{"compound": "Ni1 S2 Zr1", "space_group": "Pnma", "method": "DFT (r2SCAN)", "perceptual lightness L*": 68, "CIELAB a* (+ red, − green)": 3, "CIE b*": 2, "C*": 4}
{"compound": "Cu1 Ir1 Mg3 Pt1 Y3", "space_group": "P6̄", "method": "DFT (r2SCAN)", "perceptual lightness L*": 81, "CIELAB a* (+ red, − green)": 1, "CIE b*": 3, "C*": 3}
{"compound": "Bi5 Ga1 Pd4", "space_group": "C2/m", "method": "DFT (r2SCAN)", "perceptual lightness L*": 82, "CIELAB a* (+ red, − green)": 0.00, "CIE b*": 2, "C*": 2}
{"compound": "Hf1 Ni6 Sc5", "space_group": "Immm", "method": "DFT (r2SCAN)", "perceptual lightness L*": 65, "CIELAB a* (+ red, − green)": 2, "CIE b*": -3, "C*": 4}
{"compound": "L21 ScNi₂Al", "method": "DFT (r2SCAN)", "perceptual lightness L*": 71, "CIELAB a* (+ red, − green)": -1, "CIE b*": 0.00, "C*": 1}
{"compound": "As2 C1 N1 V4", "space_group": "P3̄m1", "method": "DFT (r2SCAN)", "perceptual lightness L*": 78, "CIELAB a* (+ red, − green)": 0.00, "CIE b*": 6, "C*": 6}
{"compound": "Al5 Pt1 Rh1 Sr1", "space_group": "Imm2", "method": "DFT (r2SCAN)", "perceptual lightness L*": 77, "CIELAB a* (+ red, − green)": 7, "CIE b*": 4, "C*": 8}
{"compound": "Ca2TiRh4As3", "space_group": "P-4m2", "method": "DFT (r2SCAN)", "perceptual lightness L*": 75, "CIELAB a* (+ red, − green)": 2, "CIE b*": 2, "C*": 2}
{"compound": "Bi1 Ca2 Ga3 Pt4", "space_group": "P4̄m2", "method": "DFT (r2SCAN)", "perceptual lightness L*": 83, "CIELAB a* (+ red, − green)": -1, "CIE b*": 12, "C*": 12}
{"compound": "F19 Sr4 Zn6", "space_group": "I23", "method": "DFT (r2SCAN)", "perceptual lightness L*": 10, "CIELAB a* (+ red, − green)": -2, "CIE b*": -14, "C*": 14}
{"compound": "La2Y2Ag", "space_group": "I4/mmm", "method": "DFT (r2SCAN)", "perceptual lightness L*": 81, "CIELAB a* (+ red, − green)": -1, "CIE b*": -4, "C*": 4}
{"compound": "Al1 Au4 Sn1", "space_group": "C2/m", "method": "DFT (r2SCAN)", "perceptual lightness L*": 87, "CIELAB a* (+ red, − green)": 0.00, "CIE b*": 2, "C*": 2}
{"compound": "CaNiAl4", "space_group": "Pmma", "method": "DFT (r2SCAN)", "perceptual lightness L*": 84, "CIELAB a* (+ red, − green)": 0.00, "CIE b*": -1, "C*": 1}
{"compound": "Zr6C3O2", "space_group": "C2/m", "method": "DFT (r2SCAN)", "perceptual lightness L*": 77, "CIELAB a* (+ red, − green)": 1, "CIE b*": 7, "C*": 8}
{"compound": "Ti6FeZn", "space_group": "I4/mmm", "method": "DFT (r2SCAN)", "perceptual lightness L*": 78, "CIELAB a* (+ red, − green)": 1, "CIE b*": 1, "C*": 1}
{"compound": "Zn2Sn2As3N", "space_group": "C2", "method": "DFT (r2SCAN)", "perceptual lightness L*": 67, "CIELAB a* (+ red, − green)": 0.00, "CIE b*": 3, "C*": 3}